Computed values

C8H8Cl2CuNO2 (space group P-1, #2) was studied in r2SCAN+rVV10, where its electron density of states mass equals 8.0 m_e, its effective density of conduction states at 300 K equals 5.6e+20 per cm³, its distance to the next conduction band equals 0.01 eV, its hole density of states mass equals 19 m_e, its effective density of valence states at 300 K equals 2.1e+21 per cm³ and its distance to the next valence band equals 0.19 eV.
C18H30Br2N6O8 (space group P-1, #2) was studied in r2SCAN+rVV10, where its electron density of states mass equals 4.6 m_e, its effective density of conduction states at 300 K equals 2.4e+20 per cm³, its distance to the next conduction band equals 0.18 eV, its hole mass equals 43 m_e, its hole density of states mass equals 16 m_e and its effective density of valence states at 300 K equals 1.5e+21 per cm³.